NH$_{4}$CrCl$_{3}$ [P$\bar{1}$, No. 2] by r2SCAN+rVV10 → unit-cell volume (Z = 2) 255.8 Å³, volume per atom 14.21 Å³
CrCsCl$_{3}$ [C2/c, No. 15] by r2SCAN meta-GGA → unit-cell volume (Z = 4) 570.4 Å³
Mg$_{4}$SSe$_{2}$Te [R3m, No. 160] by GGA-PBEsol → unit-cell volume (hexagonal axes, 24 atoms) 644.2 Å³, volume per atom 26.84 Å³
MnZr$_{10}$Sb$_{5}$ [I422, No. 97] by r2SCAN meta-GGA → unit-cell volume (Z = 2) 698.6 Å³, volume per atom 21.83 Å³
SnPbO$_{3}$ [P4/mbm, No. 127] by MACE-MPA-0 (machine-learned potential) → unit-cell volume (10 atoms) 139.5 Å³
SrDy2O4 [Pnma] by r2SCAN meta-GGA → unit-cell volume 408.5 Å³, number of atoms in the cell 28, volume per atom 14.59 Å³
Al$_{3}$SbO$_{6}$ [C2/m, No. 12] by r2SCAN+rVV10 → unit-cell volume 1381 Å³, number of atoms in the cell 120
AlIr$_{6}$Zn$_{5}$ [Immm, No. 71] by r2SCAN meta-GGA → unit-cell volume (Z = 2) 324.1 Å³
WLaF$_{6}$ [Fm$\bar{3}$m, No. 225] by r2SCAN meta-GGA → unit-cell volume (32 atoms) 670.4 Å³, volume per atom 20.95 Å³
Y$_{4}$BS$_{3}$ [Pm$\bar{3}$m, No. 221] by r2SCAN meta-GGA → unit-cell volume (8 atoms) 165.0 Å³
InPtBa [P4/nmm, No. 129] by r2SCAN meta-GGA → unit-cell volume (6 atoms) 167.9 Å³
GaNaTe2 [I4/mcm, tetragonal] by r2SCAN+rVV10 → unit-cell volume 453.1 Å³, number of atoms in the cell 16
HfScSb [P4/nmm, No. 129] by SOGGA → unit-cell volume (Z = 2) 132.0 Å³
MoTi [Cmmm, No. 65] by revPBE → unit-cell volume (Z = 2) 65.15 Å³
InSbSeS$_{2}$ [P2$_{1}$/m, No. 11] by r2SCAN+rVV10 → unit-cell volume 262.5 Å³, number of formula units Z 2, volume per atom 26.25 Å³
SrRuIrO6 [P312] by SevenNet-l3i5 (machine-learned potential) → unit-cell volume (Z = 1) 128.8 Å³
ZnHgMg$_{2}$O$_{4}$ [P4/mmm, No. 123] by MACE-MPA-0 (machine-learned potential) → unit-cell volume 92.20 Å³, number of formula units Z 1, volume per atom 11.52 Å³
MgAl2O4 spinel [Fd-3m] by PET-MAD (a learned potential that was trained on r2SCAN), at its own relaxed structure and not DFT's → unit-cell volume (56 atoms) 527.0 Å³
GaAl$_{2}$N$_{3}$ [P3m1, No. 156] by MACE-MPA-0 (machine-learned potential) → unit-cell volume 132.3 Å³, number of formula units Z 2, volume per atom 11.02 Å³
PdSr$_{3}$Ba$_{2}$ [Immm, No. 71] by r2SCAN meta-GGA → unit-cell volume 613.5 Å³, number of atoms in the cell 12
GdSF [P4/nmm, No. 129] by r2SCAN meta-GGA → unit-cell volume (6 atoms) 100.7 Å³
GaAl3O6 [Cm] by GGA-PBE → unit-cell volume (20 atoms) 199.2 Å³
In4NAsSb2 [P3m1] by PET-OMat-S (machine-learned potential) → unit-cell volume (Z = 1) 234.9 Å³
Pb$_{2}$GeSiO$_{8}$ [Cmm2, No. 35] by PET-MAD-S 1.6 (machine-learned potential) → unit-cell volume 266.3 Å³, number of atoms in the cell 24, volume per atom 11.10 Å³
MgS [P4$_{2}$/mnm, No. 136] by GGA-PBE → unit-cell volume 193.0 Å³, number of atoms in the cell 8, volume per atom 24.13 Å³
MnNa$_{2}$I$_{5}$Br [I4mm, No. 107] by HSE06 hybrid DFT → unit-cell volume (Z = 2) 746.0 Å³
Sn$_{4}$Ge$_{3}$C [P$\bar{4}$3m, No. 215] by PET-MAD-S 1.6 (machine-learned potential) → unit-cell volume (Z = 1) 201.0 Å³
MgGa2S4 [C2/c] by PBE0 → unit-cell volume 1782 Å³, number of formula units Z 12
Cs4HFBr2 [Cmmm, orthorhombic] by GGA-PBE → unit-cell volume 610.8 Å³, number of formula units Z 2
TiCoTe$_{4}$ [P2/m, No. 10] by r2SCAN+rVV10 → unit-cell volume 152.4 Å³, number of formula units Z 1, volume per atom 25.40 Å³
Al$_{2}$InTlPo$_{4}$ [I422, No. 97] by r2SCAN meta-GGA → unit-cell volume (Z = 2) 538.0 Å³
NaRbO [F$\bar{4}$3m, No. 216] by r2SCAN meta-GGA → unit-cell volume 246.5 Å³, number of atoms in the cell 12